Calculated properties

1. Ag12O16P2RhW (space group F23): r2SCAN meta-GGA volume of the conventional unit cell 1839 Å³, number of atoms in the cell 128
2. InAl2NAs2 (space group P3m1): GGA-PBEsol cell volume V (Z = 1) 120.3 Å³
3. KS2Y (space group R-3m): GGA-PBEsol volume of the unit cell (hexagonal axes) 300.4 Å³, number of atoms in the cell 12
4. Br4InTl3 (space group I4/mmm): r2SCAN+rVV10 unit cell volume 572.3 Å³, number of formula units Z 2